{"compound": "CdLi2SiSe4", "space_group": "I-4", "method": "DFT-PBEsol", "unit-cell volume [Å³]": 380.9, "number of formula units Z": 2}
{"compound": "ZrCo3B2", "space_group": "P6/mmm", "method": "PET-OMat-S (machine-learned potential)", "volume of the conventional unit cell (Z = 1) [Å³]": 61.89}
{"compound": "cubic perovskite ZnRbF3", "method": "DFT (LDA)", "cell volume (5 atoms) [Å³]": 65.80}
{"compound": "AuBr", "space_group": "Cmme", "method": "r2SCAN+D4", "cell volume [Å³]": 225.4, "number of formula units Z": 4}